DFT results

K3LiSi4 in Pnma by r2SCAN => vibrational Helmholtz energy A_vib at 50 K 35 meV/atom, vibrational Helmholtz energy A_vib at 100 K 31 meV/atom, vibrational Helmholtz energy A_vib at 200 K 10 meV/atom, vibrational Helmholtz energy A_vib at 298 K -20 meV/atom, vibrational Helmholtz energy A_vib at 600 K -155 meV/atom, vibrational Helmholtz energy A_vib at 1000 K -392 meV/atom